## Rb₂PbI₂F₂ (I4/mmm, #139)
r2SCAN+rVV10 shifted to the HSE06 gap results
refractive index at long wavelengths: 1.91
electronic permittivity: 3.64
refractive index at 589 nm: 1.98
birefringence at long wavelengths: 0.301
birefringence at 589 nm: 0.371
Abbe number: 18

## Mg₂ZrPt₃ (P4/mmm, #123)
DFT (PBEsol) results
phonon-limited resistivity at 300 K: 15.2 μΩ cm

## CaNi4P2 (P42/mnm)
r2SCAN, harmonic results
top of the phonon spectrum by r2SCAN: 396 cm⁻¹
lowest phonon among the waves that double the cell (negative if imaginary) by r2SCAN: 84 cm⁻¹
ratio of the lowest phonon gap's upper edge to its lower (1 if there is no gap) by r2SCAN: 1.16
harmonic heat capacity per volume at 298 K by r2SCAN: 2.917 MJ/(m³·K)

## Sc₂MgRh₄Ga (P4/mmm, #123)
DFT (r2SCAN) results
colour CIELAB (L*): 75
colour CIELAB (a*): 10
colour CIELAB (b*): 7
colour CIELAB (C*): 12

## HfPdSi (Pnma, #62), neutral hafnium vacancy, supercell size: 24 atoms, reference: pure elements
DFT (r2SCAN) results
formation energy: 4.03 eV

## Hf₅PbSnB₈ (P3m1, #156)
PBEsol, for its lowest face results
surface energy: 0.42 J/m²
work function: 4.61 eV

## ZrNbB₄ (Immm, #71)
DFT (r2SCAN) results
shear modulus: 224 GPa
Young's modulus: 526 GPa
Poisson ratio: 0.17
density: 6.47 g/cm³
hydrostatic bulk modulus: 267 GPa
universal anisotropy index: 0.23

## Sb-Se-Te-Ge glass (27 at.% Se, 25 at.% Te and 13 at.% Ge, balance Sb)
r2SCAN+rVV10 results
remark: a learned potential made the glass
mean Born charge (Ge): 2.21 e
mean Born charge (Sb): 2.53 e
mean Born charge (Se): -2.47 e
mean Born charge (Te): -2.02 e

## Ta2RhPd (I4/mmm)
DFT (r2SCAN) results
remark: metallic, and in good metals electrons carry most of the heat
bulk over shear modulus: 2.99
longitudinal sound speed: 4.81 km/s
transverse sound speed: 2.32 km/s
mean sound speed: 2.60 km/s
Debye temperature: 309 K
minimum lattice thermal conductivity: 0.83 W/(m K)

## AlSbSiS (P3m1, #156)
r2SCAN+D3(BJ) results
density: 3.414 g/cm³
mean distance to the nearest neighbour: 2.422 Å
lattice constant a: 3.812 Å
lattice constant c: 8.072 Å
mean distance from the Sb site to its 3 nearest neighbours: 2.546 Å

## CdZr (P4/nmm, #129)
hybrid DFT (HSE06) results
density of states within about 0.2 eV of the Fermi level: 0.627 states/eV per atom
mean Fermi velocity: 4.066 10⁵ m/s

## kesterite copper magnesium tin selenide
DFT (r2SCAN) results
electron mass (in the ab plane): 0.088 m_e
electron mass (along c): 0.092 m_e